cubic Hf4BN3 (space group Pm-3m) by DFT-HSE06 (remark: doubtful: it includes the strain energy of another functional's geometry) → E_f -1.7 eV atom⁻¹
rhombohedral Rb3SbF6 (space group R3), +2% biaxial strain in the (0001) plane, other dimensions held by DFT-PBEsol (remark: doubtful) → hole effective mass (harmonic mean over directions) 5.814 m₀
rhombohedral Fe3WP6O24 (space group R3) by r2SCAN+U → resistivity–mean free path product along the worst axis 568 ×10⁻¹⁶ Ω m², transport spin polarization -100 %
C4H4Mn3O10P2 (space group P-1) by r2SCAN+U+rVV10 → shear modulus of elasticity 22.0 GPa, modulus of elasticity in tension 57.7 GPa, ν 0.31, mass per unit volume 2.97 g/cm^3, bulk modulus B 43.0 GPa, universal anisotropic index 2.4